DFT results

Task: estimate the r²SCAN+rVV10 result for orthorhombic bismuth selenide iodide (Pnma).
Answer: unit-cell volume 397.7 Å³, number of atoms in the cell 12 and volume per atom 33.14 Å³

Task: estimate the PET-OMAD-S (machine-learned potential) result for cubic Ag1 La1 (Pm-3m).
Answer: unit-cell volume 53.41 Å³, number of formula units Z 1 and volume per atom 26.70 Å³

Q: What does LDA give for ScInAlN3 (I4mm)?
A: The unit cell volume (Z = 2) is 126.7 Å³.

Q: What does r²SCAN+rVV10 give for monoclinic Bi1 Cr1 S3 (P21/m)?
A: The volume of the unit cell is 219.1 Å³ and the number of atoms in the cell is 10.